compound & symmetry & system & theory & remark & result \\
\hline
Cr3Si-type triniobium aluminide & - & dilute V dopant & r²SCAN & it replaces Al & heat of solution ΔH$_{sol}$ at the solubility limit -0.46 eV; volume change ΔV -1.5 Å³ per solute atom \\
Sr$_3$Sc$_4$O$_9$ & R3, #146 & - & a fit to the RPA's screening (on r2SCAN's bands) & - & range-separation parameter of the model dielectric function 1.41 Å⁻¹ \\
Sr$_2$PtAs$_2$ & C2/m, #12 & - & r2SCAN+rVV10 & - & bulk modulus B 61 GPa \\
Na$_2$Zn$_2$SbAs & P$\bar{4}$m2, #115 & - & HSE06 & - & ΔH$_f$ -0.31 eV atom⁻¹ \\
Ca2MnAs2 & Cmc21 & - & r²SCAN & - & average spin moment per Mn atom including induced moments 4.77 Bohr magnetons \\
In$_{12}$Bi$_3$Sb & P4/mmm, #123 & - & r2SCAN+rVV10 & - & unscreened Drude plasma energy 7.31 eV; lowest of the three principal unscreened plasma energies 6.48 eV; lowest plasmon energy 11.34 eV; localised surface plasmon Q factor (−ε$_1$/ε$_2$) for 633 nm light 1.5; total solar absorptance of an opaque surface 17 %; luminous transmittance T$_{lum}$ for a 10 nm thin film 15 % \\
Ca$_2$NiPt$_4$Sn$_3$ & P$\bar{4}$m2, #115 & - & r²SCAN & - & imaginary dielectric function ε$_2$ (interband only) at 3 eV 7.6; imaginary dielectric function ε$_2$ (interband only) at 5 eV 7.4 \\
Ru$_7$IrO$_{16}$ & Immm, #71 & - & HSE06 & - & conduction-band effective mass along the lightest axis 0.36 m₀; conduction-band density-of-states effective mass 1.3 m₀; effective density of states for electrons at room temperature 3.5e+19 per cm³; m$_h$* 0.82 m₀; hole effective mass along the lightest direction 0.51 m₀; maximum hole effective mass over all directions 1.5 m₀ \\
BaSrMnSe$_3$ & Pnma, #62 & at 600 K & r2SCAN+rVV10 & - & cubic anharmonic force as a percentage of the harmonic force at classical thermal displacements 30; percentage contribution of four-phonon processes to the scattering of heat-carrying phonons 16; Wigner coherence term as a percentage of total κ$_L$ 26 \\
Co$_4$NiIn$_5$ & P4/mmm, #123 & - & r2SCAN with spin–orbit coupling & - & MAE/V 0.12 MJ/m³; magnetic anisotropy energy (MAE) 0.029 meV per magnetic atom \\
LiCaCuSiS$_4$ & I$\bar{4}$, #82 & - & r²SCAN & - & r2SCAN electronic dielectric constant 5.37 \\
film of Ir(111) on MgO(001) & - & - & r2SCAN+rVV10 & - & separation between the metal and substrate slabs 2.62 angstrom \\
Mg$_2$Au$_3$Zn & P4/mmm, #123 & - & r²SCAN & - & unscreened Drude plasma energy 8.16 eV; lowest of the three principal unscreened plasma energies 7.20 eV; localised surface plasmon Q factor (−ε$_1$/ε$_2$) for 633 nm light 1.4; total solar absorptance of an opaque surface 16 %; luminous transmittance T$_{lum}$ for a 10 nm thin film 20 %; width of the hyperbolic frequency range 0.00 eV \\
AgCoS$_2$ & R3m, #160 & - & HSE06 & - & calculated direct band gap 2.12 eV; calculated band gap with SOC 1.39 eV \\
ordered Sr$_{0.25}$Ca$_{0.75}$S & Cmmm, #65 & at 300 K & r²SCAN & - & heat-carrier mean free path (median) 41 nm; median heat-carrier speed 3.2 km s⁻¹; median lifetime of heat-carrying phonons 14 ps \\
Y$_{16}$BiHf$_{15}$O$_{56}$ & R$\bar{3}$m, #166 & - & r²SCAN & - & density 7.51 g/cm^3; energy relative to competing phases 44 meV/atom; E$_{coh}$ 7.40 eV atom⁻¹ \\
Zn$_3$GaAl$_{12}$ & P4/mmm, #123 & - & r²SCAN & - & Drude plasma energy ħΩ_p 10.78 eV; root mean square (RMS) electron velocity on the Fermi surface 14.6 ×10⁵ m/s; ρ·λ 6.42 ×10⁻¹⁶ Ω m²; smallest intraband plasma frequency 10.53 eV; maximum plasma energy ħω_p 10.91 eV; ρ × λ (best axis) 6.24 ×10⁻¹⁶ Ω m² \\
V2NbTa2C5 & R-3m & - & HISS & - & density of states within about 0.4 eV of the Fermi energy 0.307 states/eV per atom \\
CaZn$_3$O$_4$ & R$\bar{3}$m, #166 & - & GGA-PBEsol & - & minimum optical phonon frequency ω$_{min}$ at the Γ point (imaginary modes negative) 88.88 cm⁻¹; mean high-frequency relative permittivity 5.001; directionally averaged lattice thermal conductivity κ$_L$ at room temperature 3.512 W/m-K; κ$_L$ perpendicular to c at room temperature 3.727 W/m-K; κ$_L$ along the c axis at room temperature 3.083 W/m-K; orientation-averaged phonon thermal conductivity at room temperature for isotopically pure material 3.535 W/m-K \\
Nb$_{14}$WPd & Cmmm, #65 & - & r²SCAN & - & NN Nb–W separation 2.76 angstrom; smallest niobium–niobium separation d$_{min}$ 2.79 angstrom; NN Nb–Pd separation 2.81 angstrom \\
SrCa$_2$SbO$_6$ & P1, #1 & - & r²SCAN & - & shear modulus μ 45.4 GPa; Young modulus 119 GPa; Poisson's ratio σ 0.31; density 4.35 g/cm^3; bulk modulus (K) 98.9 GPa; universal anisotropic index 0.42 \\
chalcopyrite MgGeSb$_2$ & - & - & r2SCAN with spin–orbit coupling & The undoped crystal's own electrons and holes change the coefficient by 10 μV/K or more up to 10¹⁸ per cm³ at 600 K and up to 10¹⁹ at 900 K, and the second set's often at heavier doping and lower temperature too. Those values hang on the gap, and on giving electrons and holes the same relaxation time. r2SCAN usually makes a gap too narrow. HSE06 gives these bands a gap of 0.87 eV & undoped electrical conductivity over relaxation time at room temperature 9.3e-06 ×10¹⁸ per Ω m s; undoped electrical conductivity over relaxation time at 600 K 0.013 ×10¹⁸ per Ω m s; undoped electrical conductivity over relaxation time at 900 K 0.19 ×10¹⁸ per Ω m s \\
C2H8Cl2CuN4 & C2/c & - & r2SCAN+rVV10 & - & ΔH$_f$ -0.23 eV atom⁻¹ \\
Li2PbTa2O7 & I4/mmm & - & r²SCAN & - & mean Bader atomic volume of lithium 3.2 Å³; mean Bader atomic volume of lead 18.7 Å³; mean Bader atomic volume of tantalum 8.9 Å³; mean Bader atomic volume of oxygen 14.2 Å³ \\
thallium indium disulfide-III & - & p-type conduction & r2SCAN with spin–orbit coupling & The undoped crystal's own electrons and holes change the coefficient by 10 μV/K or more up to 10¹⁸ per cm³ at 600 K and up to 10¹⁹ at 900 K, and the second set's often at heavier doping and lower temperature too. Those values hang on the gap, and on giving electrons and holes the same relaxation time. r2SCAN usually makes a gap too narrow. HSE06 gives these bands a gap of 0.82 eV & Seebeck coefficient (1e+18 cm⁻³ doping, 600 K) 450 uV/K; Seebeck coefficient (1e+19 cm⁻³ doping, 600 K) 357 uV/K; Seebeck coefficient (1e+20 cm⁻³ doping, 600 K) 169 uV/K \\
ordered Sn$_{0.25}$Ge$_{0.75}$O$_2$ & Immm, #71 & O self-interstitial & HSE06 & - & ZPL energy for electron capture by the +1 charge state 2.49 eV; E$_{rel}$ (e⁻ capture at q = +1) 1.26 eV; average vibrational quantum for electron capture by a centre of charge +1 82 meV; S (Huang–Rhys, lower bound) for e⁻ capture at q = +1 15.4; classical electron capture barrier ΔE$_b$ (initial charge +1) 0.30 eV; luminescence band maximum for radiative capture of an electron by the defect with charge +1 1.23 eV \\
LiGeBO$_4$ & I$\bar{4}$, #82 & F-for-O substitution, in the growth that favours it most & r2SCAN with HSE06 band edges & further charges may be stable & defect formation energy at the valence band maximum (q = +1) -2.25 eV; defect formation energy at the valence band maximum (q = 0) 2.56 eV; defect formation energy at the valence band maximum (q = -1) 7.28 eV \\
SiO$_2$(001) [P4$_1$2$_1$2] with an IrO$_2$(110) overlayer & - & - & r2SCAN+rVV10 & - & shortest interatomic distance across the interface 1.66 angstrom \\
MgZn$_6$Mn$_{12}$O$_{24}$ & P1, #1 & - & r2SCAN+U & - & conduction-band density-of-states effective mass 2.5 m₀; effective density of states for electrons at room temperature 9.9e+19 per cm³; CB1–CB2 separation within the CBM spin channel 0.24 eV; energy distance to the bottom of the conduction band of opposite spin 0.13 eV; m$_h$* 3.0 m₀; density of states effective mass of holes 3.5 m₀ \\
Ba$_2$UZnO$_6$ & Fm$\bar{3}$m, #225 & neutral U-on-Zn antisite, 40-atom cell & GGA-PBEsol & - & calculated largest E$_g$ near the Fermi energy 1.787 eV; calculated electronic gap between occupied and empty levels 0.000 eV \\
Ga$_2$SBr$_2$ & P2$_1$/m, #11 & - & r2SCAN+rVV10 & - & convex hull distance ΔE$_{hull}$ 91 meV/atom; E$_{coh}$ 3.14 eV atom⁻¹; density 3.77 g/cm^3 \\
C5H11N & P21/c & - & r2SCAN+rVV10 & - & main component V$_{zz}$ of the EFG tensor at N -9.54 ×10²¹ V/m²; η$_Q$(N) 0.32; magnitude of C$_Q$(N) 4.72 MHz; highest-frequency N NQR line 3.91 MHz \\